| Crystal | Symmetry | Functional | Remark | Result |
|---|---|---|---|---|
| TaAu2Cu | #123 | EAM (force field) | doubtful: it relaxed to a cell whose proportions differ from the given one's by over 8% | cell volume V 65.75 Å³; number of formula units Z 1 |
| CrB-type SrSi | Cmcm | HSE06 | - | cell volume V 220.5 Å³; number of formula units Z 4 |
| NiFeF5 | #5 | r2SCAN+U | - | cell volume V (Z = 4) 322.0 Å³ |
| CaCdV2O7 | #5 | r2SCANh | - | cell volume V 314.2 Å³; number of atoms in the cell 22; volume per atom 14.28 Å³ |
| Ta8Au | I4/mmm | EAM (force field) | - | cell volume V 327.6 Å³; number of formula units Z 2; volume per atom 18.20 Å³ |
| ordered In0.5Ga0.5As | #156 | mBEEF | - | cell volume V 103.4 Å³; number of atoms in the cell 4 |
| Cd4Zn2Se3STe2 | #5 | PET-OMAD-S+D3(BJ) (machine-learned potential) | - | cell volume V 634.3 Å³; number of formula units Z 2 |
| PbCd2SSe2 | #164 | optB88-vdW | - | cell volume V (6 atoms) 146.7 Å³ |
| cubic rubidium cadmium fluoride | #221 | PBEsol+D3 | - | cell volume V 85.07 Å³; number of atoms in the cell 5 |
| Tl2Ti7Cr2O19 | #12 | PBE+U | - | cell volume V 754.2 Å³; number of formula units Z 2 |
| Ta2CSe | #187 | PBE | - | cell volume V 57.84 Å³; number of atoms in the cell 4; volume per atom 14.46 Å³ |
| barium stannate (BaSnO3) | #62 | r2SCAN | - | cell volume V 365.8 Å³; number of formula units Z 4; volume per atom 18.29 Å³ |
| ScInCl4 | #60 | r2SCAN+rVV10 | - | cell volume V 739.2 Å³; number of atoms in the cell 24 |
| double half-Heusler Ti2FeNiSb2 | - | r2SCAN | - | cell volume V 406.6 Å³; number of atoms in the cell 24; volume per atom 16.94 Å³ |
| CuMg2GaSe4 | #121 | HSEsol | - | cell volume V 377.9 Å³; number of formula units Z 2 |
| ScSn | #63 | WC | - | cell volume V (8 atoms) 184.2 Å³ |
| SiSn | #187 | PET-OMat-S+D3(BJ) (machine-learned potential) | - | cell volume V 108.1 Å³; number of formula units Z 2 |
| A15 Nb3Os | Pm-3n | r2SCAN | - | cell volume V (Z = 2) 136.3 Å³ |
| Y2Fe2AlSb | Amm2 | SevenNet-l3i5 (machine-learned potential) | - | cell volume V 245.4 Å³; number of formula units Z 2 |
| Ag3Bi2ScSe6 | #164 | r2SCAN | - | cell volume V (12 atoms) 286.6 Å³ |
| InGaSe2 | R3m | PBE+D3(BJ) | - | cell volume V (hexagonal axes, 12 atoms) 322.0 Å³ |
| Be2STe | #26 | r2SCAN | - | cell volume V 146.7 Å³; number of formula units Z 2 |
| Cs3Rb5MnO6 | #9 | PBE+U | - | cell volume V 1628 Å³; number of formula units Z 4; volume per atom 27.13 Å³ |
| Cd4Al2AsPN8 | #6 | mBEEF | - | cell volume V 200.8 Å³; number of atoms in the cell 16 |